Sc2FeCuCo4C2 in I4/mmm | SevenNet-l3i5 (machine-learned potential) | unit cell volume 226.6 Å³ | number of atoms in the cell 20 | volume per atom 11.33 Å³
Ti-Au-Zn compound TiAu6Zn in P4/mmm | SevenNet-l3i5 (machine-learned potential) | unit cell volume 140.0 Å³ | number of formula units Z 1
vanadium tin hafnium selenide (VSnHfSe6) in P3m1 | rev-vdW-DF2 | unit cell volume (9 atoms) 213.5 Å³ | volume per atom 23.72 Å³
B3 beryllium sulfide | GGA-PBEsol | unit cell volume (Z = 4) 113.1 Å³
scandium copper phosphide (ScCu3P2) in P-3m1 | r2SCAN-L | unit cell volume 84.65 Å³ | number of atoms in the cell 6
Zr-V-Ga compound ZrV2Ga4 in I4/mmm | r2SCAN meta-GGA | unit cell volume 213.5 Å³ | number of formula units Z 2
SrHCl (strontium hydride chloride) in P4/nmm | GGA-PBE | unit cell volume (6 atoms) 119.5 Å³ | volume per atom 19.91 Å³
zinc-blende magnesium selenide in F-43m | r2SCAN+D3(BJ) | unit cell volume (8 atoms) 206.9 Å³